| formula | space group | method | remark | magnetic moment [μB per formula unit] |
|---|---|---|---|---|
| rubidium niobium telluride (RbNbTe2) | P63/mmc | PBE | - | 0.00 |
| K2Co2(SO4)3 | P21 | r2SCAN+U | the magnetic order is undecided | 0.00 |
| Ag-Fe-Rh-Al compound AgFeRh4Al2 | P4/mmm | PBEsol | another spin order may be lower | 4.38 |
| Ta3NbC4 | P-6m2 | r2SCAN | - | 0.00 |
| Li2NiP4O12 | Cc | r2SCAN+U | - | 2.00 |
| VPt3SSe7 | P3m1 | LDA | another spin order may be lower | 1.38 |
| scandium zirconium oxide (Sc2Zr2O7) | Amm2 | r2SCAN | - | 0.00 |
| copper magnesium zirconium oxide (Cu2MgZrO4) | P2/m | r2SCAN | - | 0.00 |
| iron nitride (Fe7N2) | C2221 | r2SCAN | - | 0.00 |
| Ag18ZnN6Se5O18 | P1 | r2SCAN | the magnetic order is undecided | 0.00 |
| indium selenide (In3Se4) | R-3m | vdW-DF3-opt2 | - | 0.00 |
| lanthanum iron antimonide (La3FeSb6) | C222 | r2SCAN | - | 0.00 |
| V-Rh-Pt compound V2RhPt5 | Amm2 | r2SCAN | - | 1.34 |
| Ni3Al2Si3 | P4/nmm | r2SCAN | - | 0.00 |
| scheelite CeGeO4 | - | HSE06 | - | 0.00 |
| cobalt nickel silicide (Co7NiSi16) | Fm-3m | r2SCAN | - | 0.00 |
| WOsB4 | P-6m2 | r2SCAN | - | 0.00 |
| Y4AgGa3 | P-1 | r2SCAN | the magnetic order is undecided | 1.24 |
| barium thorium plutonium sulfide (Ba2ThPuS6) | P21/c | r2SCAN+rVV10 | - | 4.0 |
| Ca-Pd-Pt compound Ca2PdPt | Fm-3m | r2SCAN | - | 0.00 |
| titanium thallium gallium boride (Ti7Tl2Ga2B8) | Pmn21 | r2SCAN | - | 0.00 |
| copper gallium oxide (CuGa3O6) | P-31m | r2SCAN | - | 0.00 |
| Mn2PtNi5 | P4/mmm | LDA | another spin order may be lower | 8.38 |
| Nb-Al compound Nb2Al | P-3m1 | r2SCANh | - | 0.00 |